DFT results

At the HSE06 level, Sr<sub>2</sub>MnO<sub>3</sub> (strontium manganese oxide) in #71 (remark: doubtful: the k-mesh, or the interpolation on it, may be too coarse) shows a magnetic moment of 3.67 μB per formula unit.